First-principles data

According to r2SCAN meta-GGA, LaNbRh2Bi2 in #31 has a nearest neighbours (Nb–Rh) of 2.44 Å, a nearest neighbours (Rh–Bi) of 2.68 Å and a nearest neighbours (La–Rh) of 2.95 Å. At the r2SCAN meta-GGA level, Ti2Ir2In in P4/mbm shows a unscreened plasma energy of free electrons of 3.78 eV, a least unscreened plasma energy over polarisations of 3.30 eV, a lowest plasmon of 13.00 eV, a sunlight absorbed by an opaque piece of 43 %, a daylight through a 10 nm film of 14 % and a width of hyperbolic range of 0.00 eV. At the HSE06 hybrid DFT level, BaZn2Al in #166 shows a density of states within about 0.2 eV of the Fermi level of 0.525 states/eV per atom and a mean Fermi velocity of 6.005 10⁵ m/s. At the HISS level, BaPtAu4 in Cmmm (at 4 GPa) shows a lowest optical phonon at the zone centre (negative if imaginary) of 47.50 cm⁻¹. According to r2SCAN+rVV10, C7H14Br2O3 in Pmn21 has a bulk over shear modulus of 2.20, a longitudinal sound speed of 2.89 km/s, a transverse sound speed of 1.54 km/s, a mean sound speed of 1.72 km/s, a Debye temperature of 236 K and a minimum lattice thermal conductivity of 0.71 W/(m K). According to r2SCAN+rVV10, ZnGa2O4(100) (Fd-3m)/ZnRh2O4(100) (Fd-3m) has a shortest distance across of 1.97 Å and an interface dipole of 0.453 eV. At the r2SCAN meta-GGA level, PdCu5Ga2 in #55 shows an interband ε2 (0.5 eV) of 101, an interband ε2 (0.75 eV) of 44, an interband ε2 (1 eV) of 22, an interband ε2 (1.25 eV) of 12, an interband ε2 (1.5 eV) of 8.4 and an interband ε2 (2 eV) of 12. According to r2SCAN+rVV10, C20H18CdN2O10 in #2 has an elastic constant (C11) of 51.1 GPa, an elastic constant (C12) of 19.4 GPa, an elastic constant (C13) of 21.9 GPa, an elastic constant (C22) of 35.0 GPa, an elastic constant (C23) of 10.2 GPa and an elastic constant (C33) of 39.4 GPa. At the r2SCAN+D3(BJ) level, Cd4MgS4Se in #160 ((11-20)-plane biaxial strain: +0.8%) shows an energy relative to the unstrained cell of 0.888 meV/atom and a mean in-plane stress, positive in tension of 0.711 GPa. At the DFT (PBEsol) level, CdIn2Sn6 in #71 shows a density of states within about 0.4 eV of the Fermi level of 0.505 states/eV per atom and an energy of mixing from CdIn8 and CdSn8 in the I4/mmm structure of 1.933 meV/atom. At the r2SCAN+U shifted to the HSE06 gap level, NiNb2O6 in P42/mnm shows an onset of direct absorption at 1 per μm of 3.80 eV, a theoretical onset above band gap of 0.21 eV, an onset of direct absorption at 10 per μm of 4.20 eV, a direct absorption at 589 nm of 0.00 per μm and an efficiency of an ideal solar cell 0.5 μm thick by direct absorption of 0.3 %. At the r2SCAN meta-GGA level, the (201) BaMg2F6 surface in #62 shows a surface ionization energy of 7.57 eV. According to r2SCAN with HSE06 band edges, europium on the zirconium site in Zr3TiO8 in #121 (2a position with (x, y, z) = (0, 0, 0)) has a transition level above valence band (0/-1) of 0.12 eV, a transition level below conduction band (0/-1) of 5.01 eV, a transition level above valence band (-1/-2) of 3.65 eV and a transition level below conduction band (-1/-2) of 1.47 eV. According to r2SCAN+SOC, p-type conduction in Cs2PdAs2 in #63 (remark: The undoped crystal's own electrons and holes change the coefficient by 10 μV/K or more up to 10¹⁹ per cm³ at 900 K, and the second set's often at heavier doping and lower temperature too. Those values hang on the gap, and on giving electrons and holes the same relaxation time. r2SCAN usually makes a gap too narrow. HSE06 gives these bands a gap of 1.40 eV) has a Seebeck coefficient at 900 K (doping 1e+18 per cm³) of 63 μV/K, a Seebeck coefficient at 900 K (doping 1e+19 per cm³) of 529 μV/K, a Seebeck coefficient at 900 K (doping 1e+20 per cm³) of 366 μV/K and a Seebeck coefficient at 900 K (doping 1e+21 per cm³) of 168 μV/K. According to r2SCAN+rVV10, a Cu(111) coating on LaScO3(100) (orthorhombic perovskite type) (remark: this method failed a lab check: a work of adhesion's change between two substrates) has a work of separation of 1.19 J/m², a work of adhesion (at most twice the metal's surface energy) of 1.19 J/m² and a contact angle of 111 degrees. According to r2SCAN meta-GGA, RuRh4 in #87 has an electrons per atom (filled shells, Ru 4d) of 7.1, a band centre from the Fermi level (filled shells, Ru 4d) of -3.04 eV, an electrons per atom (filled shells, Rh 4d) of 8.1 and a band centre from the Fermi level (filled shells, Rh 4d) of -3.21 eV.